r2SCAN+rVV10 run on La6IrS5 (space group No. 12) finished: modulus of elasticity in shear = 36.3 GPa, Young's modulus E = 94.7 GPa, Poisson coefficient = 0.30, crystal density = 6.39 g/cm3, bulk modulus = 80.4 GPa, universal anisotropy index (5G_V/GR + KV/KR − 6) = 0.41
r2SCAN run on Nb2P5 (space group No. 62) finished: modulus of elasticity in shear = 89.1 GPa, Young's modulus E = 222 GPa, Poisson coefficient = 0.25, crystal density = 5.05 g/cm3, bulk modulus = 145 GPa, universal anisotropy index (5G_V/GR + KV/KR − 6) = 0.41
r2SCAN run on TiTaB3 (space group No. 63) finished: modulus of elasticity in shear = 245 GPa, Young's modulus E = 568 GPa
r2SCAN run on AgGeSbSe3 (space group No. 14) finished: modulus of elasticity in shear = 8 GPa, Young's modulus E = 19 GPa